{"formula": "ZrSnSiO6", "sg": "C2/m", "xc": "r2SCAN meta-GGA", "conventional cell volume (Z = 16) [Å³]": 1623}
{"formula": "CsN2", "sg": "I4/mmm", "xc": "DFT (PBEsol)", "conventional cell volume (Z = 2) [Å³]": 148.9}
{"formula": "ordered Cd0.5Hg0.5Se", "sg": "P-4m2", "xc": "Stillinger-Weber (force field)", "conventional cell volume [Å³]": 111.7, "number of atoms in the cell": 4, "volume per atom [Å³]": 27.91}
{"formula": "K2SeCl2Br4", "sg": "I4/m", "xc": "HSE06 hybrid DFT", "conventional cell volume (Z = 2) [Å³]": 569.0, "volume per atom [Å³]": 31.61}